DFT results

[r2SCAN] Ca2PdAu3Ga4 [P-4m2, #115]: states at the Fermi level per eV per atom of its element (Ca 3d) = 0.39, states at the Fermi level per eV per atom of its element (Pd 4d) = 0.26, states at the Fermi level per eV per atom of its element (Au 5d) = 0.10, states at the Fermi level per eV per atom of its element (Ga 4s) = 0.046, states at the Fermi level per eV per atom of its element (Ga 4p) = 0.51
[HSE06] Ba4Pd3ThO12 [R-3m, #166]: calculated least direct gap = 3.61 eV, calculated band gap with spin-orbit coupling = 3.51 eV, calculated least direct gap with spin-orbit coupling = 3.58 eV
[r2SCAN] Zr4Ni3Cu [Pmm2, #25]: states at the Fermi level per eV per atom of its element (Zr 4d) = 0.77, states at the Fermi level per eV per atom of its element (Ni 3d) = 0.27, states at the Fermi level per eV per atom of its element (Cu 3d) = 0.11
[r²SCAN+U] BiMg2FeO6 [R3, #146], at T = 300 K: cubic forces at classical thermal displacements percent of harmonic = 15, four phonon percent of heat carrying phonons scattering = 3, tunnelling percent of conductivity = 3
[PBEsol] Ga2Al4P5As [Cm, #8], biaxially strained by +3% in the (001) plane: calculated smallest direct gap = 1.622 eV
[r2SCAN] MgAuGa [P-62m, #189], H in an interstitial position (H_i): binding energy of one added H atom = -0.64 eV, volume that one added H atom takes up = 5.6 Å³, change of the cell's net moment with one H atom added = 0.00 μB
[r²SCAN+D4] Pt2ThSe4 [I4_1/a, #88]: energy of formation = -1.04 eV/atom
[r2SCAN] Pb2V2O7 [P2_1/c, #14]: hole mass (at 3° from c) = 1.9 m_e, hole mass (along b) = 5.1 m_e
[r²SCAN+U] Ca3Mn2Si3O12 [I4_1/a, #88]: elastic constant (C16) = -2.2 GPa
[r2SCAN] SmCr4Al8 [I4/mmm, #139] (remark: 4f moments left out): largest atomic moment = 2.94 μB, magnetisation = 0.00 T, size of the spin polarisation at Fermi level = 0.00 %, lead of parallel spins over the best other order = -408 meV per magnetic atom
[r²SCAN+rVV10] In(101) on a Ga-terminated 211 MAX-type Ti2GaC(0001) substrate: work of separation = 1.43 J/m², work of adhesion (at most twice the metal's surface energy) = 1.03 J/m², contact angle = 0 degrees, spacing = 2.49 Å
[r²SCAN+rVV10] hexagonal TiB2(0001)/orthorhombic ZrGe(001) interface: work of separation = 3.76 J/m², shortest distance across = 2.52 Å, contact potential = 1.01 eV
[r2SCAN] MgPd2Au2 [C2/m, #12]: electrons per atom (filled shells, Pd 4d) = 9.5, band centre from the Fermi level (filled shells, Pd 4d) = -2.42 eV, electrons per atom (filled shells, Au 5d) = 9.8, band centre from the Fermi level (filled shells, Au 5d) = -4.51 eV
[r²SCAN+U] Na2CeNpCl8 [P-1]: volume = 29.6 Å³/atom
[r2SCAN] Fe3Co [P4/mmm, #123]: rms displacement along one axis at 298 K (Fe) = 0.060 Å, rms displacement along one axis at 298 K (Co) = 0.059 Å
[HSE06] melt-quenched amorphous Ti–O (33.3 at.% Ti and 66.7 at.% O), holes trapped by the film itself (remark: this method failed its lab check; a learned potential made the glass): standard deviation over sites of the transition level above valence band (+2/+1) = 0.16 eV, standard deviation over sites of the transition level above valence band (+1/0) = 0.08 eV, standard deviation over sites of the transition level above valence band (+2/0) = 0.09 eV